According to HSE06+D3(BJ), Hf3Zr2S6Se4 in P3m1 (at 2 GPa) has a mean atomic volume of 21.3 Å³/atom. At the r2SCAN+rVV10 level, AuSn(10-11) deposited on AlAs(110) (remark: this method failed a lab check: work of separation) shows an ideal work of separation (W_sep) of 1.03 J/m². At the PBEsol level, sodium hexafluorotitanate in P-31m shows an ε(0) of 6.4. At the r2SCAN+U level, the (010) facet of columbite-type nickel niobate (terminated by 6 O over Ni, from the bulk band edges) shows a VBM depth below vacuum of 8.24 eV. According to r2SCAN+U+rVV10, KNa2VBr6 in R3 has an absolute difference between majority- and minority-spin VBM energies of 0.40 eV and an absolute difference between majority- and minority-spin CBM energies of 1.26 eV. At the r2SCAN+rVV10 level, RbBaTaSe4 (rubidium barium tantalum selenide) in P21/m shows an average QTAIM atomic volume of Rb of 29.2 Å^3, an average QTAIM atomic volume of Ba of 27.9 Å^3, an average QTAIM atomic volume of Ta of 15.9 Å^3 and an average QTAIM atomic volume of Se of 40.6 Å^3. At the HSE06+BSE level, β-TaNO shows a refractive index n at 589 nm with electron-hole interaction of 2.946. At the r2SCAN with HSE06 band edges level, a substitutional Br impurity at the Se site (BrSe) in ullmannite-type IrSbSe (growth conditions most conducive to defect formation) (remark: further charges may be stable) shows a formation energy with the Fermi level at midgap of 1.33 eV. At the HSE06 level, Be on Ga's site next to Zn on Ga's site in CuAu-I ordered InGaAs2 in P-4m2 (an ordered alloy) shows a total spin moment for q = -2 of 0 μ_B. At the r2SCAN level, SrMgPF in R-3m shows a net magnetization of 0.00 μ_B/atom. According to r2SCAN, the Eu-Cu-Ga compound EuCu4Ga in Cmmm has a N_5d(EF) of Eu in states/(eV·Eu atom) of 0.70, a N_4f(EF) of Eu in states/(eV·Eu atom) of 1.05, a N_3d(EF) of Cu in states/(eV·Cu atom) of 0.12, a N_4s(EF) of Ga in states/(eV·Ga atom) of 0.061 and a N_4p(EF) of Ga in states/(eV·Ga atom) of 0.65. According to r2SCAN+rVV10, GaSb(110) deposited on InGaSb2(112) [zincblende (110)], lattice match 2 has an ideal work of adhesion of 1.27 J/m², a min. cross-interface atomic distance of 2.65 angstrom and an interface dipole of 0.07 eV. According to r2SCAN+rVV10, amorphous Te45S35Ge20 (remark: a learned potential made the glass; the alloy has partly unmixed) has a cv (harmonic, 100 K) of 0.198 J/g·K, a cv (harmonic, 150 K) of 0.236 J/g·K, a cv (harmonic, 200 K) of 0.258 J/g·K, a cv (harmonic, 250 K) of 0.270 J/g·K, a cv (harmonic, 300 K) of 0.278 J/g·K and a cv (harmonic, 400 K) of 0.287 J/g·K. At the r2SCAN+rVV10 level, C12H9NO4 in P-1 shows an average QTAIM atomic volume of C of 9.3 Å^3, an average QTAIM atomic volume of H of 6.1 Å^3, an average QTAIM atomic volume of O of 17.2 Å^3 and an average QTAIM atomic volume of N of 11.2 Å^3. According to r2SCAN+rVV10, HfTeSe in C2/m has a second-order elastic constant C46 of -12.3 GPa. According to r2SCAN, Mo3Se2S4 in P-6m2 (remark: signs depend on the cell's orientation) has a nonlinear optical coefficient d22 of 7.04 pm/V. At the r2SCAN+U level, GdV2O4 (gadolinium vanadium oxide) in C2 shows a hole effective mass along [100] of 4.3 m_e and a hole mass along the b-axis of 21 m_e. According to r2SCAN, the Mg-Au-Al compound MgAu2Al3 in Pmc21 has a formation energy from the elements of -0.41 eV atom⁻¹. At the r2SCAN level, the Sc-Zr-Co compound Sc2ZrCo3 in P-3m1 shows a N_3d(EF) of Sc in states/(eV·Sc atom) of 0.25, a N_4d(EF) of Zr in states/(eV·Zr atom) of 0.51 and a N_3d(EF) of Co in states/(eV·Co atom) of 0.16. According to r2SCAN, the Cu-Au-Al compound CuAu4Al2 in R-3m has a shortest Au–Al bond length of 2.60 angstrom and a shortest Cu–Au bond length of 2.71 angstrom. According to r2SCAN, the La-Pd-Au compound La4Pd2Au5 in P2/m has a hyperbolic spectral bandwidth Δ(ħω) of 0.00 eV and an average interband dielectric loss factor ε″ over the 800–2500 nm band of 34. At the HSE06 level, MgCd3Hg2Te6 (magnesium cadmium mercury telluride) in P3m1 shows a minimum optical phonon frequency ω_min at the Γ point (imaginary modes negative) of 17.76 cm^-1. At the PET-OMat-S (machine-learned potential) level, Ba2Sc2O5 (barium scandium oxide) in P4/mmm (at 3 GPa) shows a mean atomic volume of 15.7 Å³/atom. According to r2SCAN, SrPd2SnSi (strontium palladium tin silicide) in P4/nmm has a Si 3p electron count per atom (filled states) of 3.0 and a mean energy of the filled silicon 3p states measured from the Fermi level of -3.21 eV. At the r2SCAN level, the (110) facet of Ta-Ru compound Ta5Ru in P4/mmm (4.5 Å thick film) shows a N(E) within ~0.2 eV of EF of 1.196 states/eV per atom. At the r2SCAN+rVV10 with HSE06 band edges level, a MoSe2/BiBrTe van der Waals heterostructure shows a CBO (MoSe2 relative to BiBrTe) of 0.676 eV. According to r2SCAN, PbGe3Si14C2 in Pm ((100) biaxial strain, ε = +2%) has a lattice parameter a of 6.508 angstrom, a lattice parameter b of 3.872 angstrom, a cell parameter along the c axis of 16.03 angstrom, a ρ of 3.497 g/cc, an average nearest-neighbor distance of 2.254 angstrom and a smallest first-neighbour distance of germanium of 2.244 angstrom. At the AM05 level, ordered HgSnS0.5Te1.5 in Pmmm (at the lattice parameters of Pb2Sn2STe3) shows a N(E) within ~0.2 eV of EF of 0.413 states/eV per atom. According to r2SCAN, the Sr-La-Au compound Sr3LaAu4 in Im-3m has a real part of the dielectric function at 633 nm of -9.1 and an optical dielectric constant (imaginary part, 633 nm) of 4.7. According to r2SCAN+rVV10, ordered Rb2KSb0.5As0.5 in P-6m2 has a Rb 4p electron count per atom (filled states) of 6.0, a centre of gravity of the occupied Rb 4p states with respect to the top of the valence band of -12.29 eV, a K 3p electron count per atom (filled states) of 6.0, a centre of gravity of the occupied K 3p states with respect to the top of the valence band of -14.75 eV, a Sb 5s electron count per atom (filled states) of 1.8 and a centre of gravity of the occupied Sb 5s states with respect to the top of the valence band of -7.31 eV. At the r2SCAN level, a neutral vacant Mo site (VMo) (next to 5 S and 1 Te) in a sheet of Mo3S5Te (relative to the pure elements, supercell of 27 atoms) (remark: doubtful: it includes the strain energy of another functional's geometry) shows a formation enthalpy of 6.49 eV. At the LDA level, AgCu2GaTe4 (silver copper gallium telluride) in I-42m shows a N(E) within ~0.2 eV of EF of 0.609 states/eV per atom.